Computed values

- RbFeSBr2 (#57): r2SCAN+rVV10 largest local moment 3.44 μB, μ_0M 0.00 T, energy change from FM to the most stable non-FM ordering -404 meV per magnetic atom
- RbBF4 (#137): r2SCAN theoretical band gap 8.70 eV
- PaNiTl (#216): r2SCAN net spin moment 0.00 Bohr magnetons per atom
- La2MnCrO6 (#12): r2SCAN (remark: or more) maximum directional electron effective mass 50 m₀
- SrMg2CO (#156), (10-10)-plane biaxial strain: -0.8%: SevenNet-0 (machine-learned potential) lowest Γ-point phonon frequency excluding acoustic modes (imaginary reported as negative) 130.1 cm^-1
- FeF3 (P6322): r2SCAN net spin moment 0.00 Bohr magnetons per atom
- Nd8Ti8O19Se9 (#6): r2SCAN (remark: 4f moments left out) net spin moment 0.00 Bohr magnetons per atom
- K2NaSc3Zr2O10 (Cm): r2SCAN+rVV10 volumetric mass density 3.57 g cm⁻³, ΔE vs. competing phases 68 meV/atom, cohesive energy per atom 6.40 eV per atom